First-principles data

formula	space group	method	result
Ca-Sc-Ga compound CaScGa2	P4/mmm, tetragonal	r2SCAN meta-GGA	PDOS(EF) of calcium 3d orbitals per eV per atom of Ca 0.33; PDOS(EF) of scandium 3d orbitals per eV per atom of Sc 0.73; PDOS(EF) of gallium 4s orbitals per eV per atom of Ga 0.043; PDOS(EF) of gallium 4p orbitals per eV per atom of Ga 0.35
Mn2Se3 (manganese selenide)	R-3m, rhombohedral	r²SCAN+rVV10	PDOS(EF) of manganese 3d orbitals per eV per atom of Mn 0.13; PDOS(EF) of selenium 4p orbitals per eV per atom of Se 0.27
W5MoCr4	P4/mmm	r2SCAN meta-GGA	PDOS(EF) of tungsten 5d orbitals per eV per atom of W 0.23; PDOS(EF) of molybdenum 4d orbitals per eV per atom of Mo 0.49; PDOS(EF) of chromium 3d orbitals per eV per atom of Cr 0.64
LaScPd2	P4/mmm	r2SCAN meta-GGA	PDOS(EF) of lanthanum 5d orbitals per eV per atom of La 1.43; PDOS(EF) of lanthanum 4f orbitals per eV per atom of La 0.16; PDOS(EF) of scandium 3d orbitals per eV per atom of Sc 0.90; PDOS(EF) of palladium 4d orbitals per eV per atom of Pd 0.19